According to r2SCAN, RuCo2NiRhAl5 (Amm2, No. 38) has a unit cell volume of 244.8 Å³, a number of atoms in the cell of 20 and a volume per atom of 12.24 Å³.
At the PET-MAD-S 1.6 (machine-learned potential) level, In2AlSb2As (P3m1) shows a conventional cell volume (6 atoms) of 184.8 Å³.